Computed values

Formula & Functional & Remark & Result \\
\hline
rock-salt TbAs (100) grown on antifluorite Na2O (110) & r²SCAN+rVV10 & this method failed a lab check: work of separation & work per unit area to separate the interface into two free surfaces 1.09 J m⁻² \\
hexagonal ZrB2 (11-20) grown on monoclinic Lu2WO6 (100) & r²SCAN+rVV10 & this method failed a lab check: work of separation & work per unit area to separate the interface into two free surfaces 1.90 J m⁻² \\
MAX-phase Ti2AlN (0001) grown on cubic ZrMo2 (111) & r²SCAN+rVV10 & - & work per unit area to separate the interface into two free surfaces 5.68 J m⁻²; minimum interfacial distance 2.78 angstrom; interfacial contact potential 0.212 eV \\
hexagonal WS2 (0001) grown on hexagonal CuAlO2 (10-10) & r²SCAN+rVV10 & - & work per unit area to separate the interface into two free surfaces 0.391 J m⁻²; minimum interfacial distance 2.98 angstrom; interface dipole (ID) 0.0869 eV \\
tetragonal Cs2HgO2 (001) grown on cubic InAs (100) & r²SCAN+rVV10 & - & work per unit area to separate the interface into two free surfaces 0.565 J m⁻²; minimum interfacial distance 2.22 angstrom; interface dipole (ID) -3.49 eV \\
cubic Na2S (111) grown on hexagonal BaAgP (0001) & r²SCAN+rVV10 & - & work per unit area to separate the interface into two free surfaces 0.92 J m⁻²; minimum interfacial distance 2.94 angstrom; interface dipole (ID) -0.09 eV \\
zinc-blende ZnTe (110) grown on orthorhombic Gd3GaO6 (110) & r²SCAN+rVV10 & - & work per unit area to separate the interface into two free surfaces 0.525 J m⁻²; minimum interfacial distance 1.98 angstrom; interface dipole (ID) 1.45 eV \\
C49 ZrSi2 (021) grown on tetragonal AlInP2 (112) [zincblende (110)] & r²SCAN+rVV10 & this method failed a lab check: work of separation & work per unit area to separate the interface into two free surfaces 1.33 J m⁻² \\
cubic CrN (100) grown on cubic BaSe (100) & r²SCAN+rVV10 & - & work per unit area to separate the interface into two free surfaces 0.68 J m⁻²; minimum interfacial distance 2.76 angstrom; interface dipole (ID) 0.76 eV \\
tetragonal CdZnTe2 (100) [zincblende (110)] grown on tetragonal Cu2HgGeS4 (110) & r²SCAN+rVV10 & - & work per unit area to separate the interface into two free surfaces 0.74 J m⁻²; minimum interfacial distance 2.47 angstrom; interface dipole (ID) -0.56 eV \\
Pmmn Ag3Sn(100) on F-43m AlP(110) & r²SCAN+rVV10 & this method failed a lab check: work of separation & work per unit area to separate the interface into two free surfaces 0.89 J m⁻² \\
P4/mbm Ta3B2(100) on R-3m Ti5Al2C3(0001) & r²SCAN+rVV10 & - & work per unit area to separate the interface into two free surfaces 4.32 J m⁻²; minimum interfacial distance 2.18 angstrom; interfacial contact potential -0.190 eV \\
tetragonal Ta2B (101) grown on SiO2 (101) [I-42d] & r²SCAN+rVV10 & this method failed a lab check: work of separation & work per unit area to separate the interface into two free surfaces 1.98 J m⁻² \\
rocksaline MgMoN2 (10-12) grown on cubic GaAs (100), fit 2 & r²SCAN+rVV10 & - & work per unit area to separate the interface into two free surfaces 1.28 J m⁻²; minimum interfacial distance 1.87 angstrom; interface dipole (ID) 0.152 eV \\
body-centered tetragonal In (110) grown on cubic CaTe (100) & r²SCAN+rVV10 & this method failed a lab check: work of separation & work per unit area to separate the interface into two free surfaces 0.447 J m⁻² \\
NiAl (110) on HfO2 (110) (polar orthorhombic hafnia type) & r²SCAN+rVV10 & this method failed a lab check: a work of adhesion's change between two substrates & reversible work per unit area to separate the interface into two free surfaces 1.71 J m⁻²; metal–substrate work of adhesion Wa (not exceeding 2σ_metal) 1.71 J m⁻²; angle of contact 98 degrees \\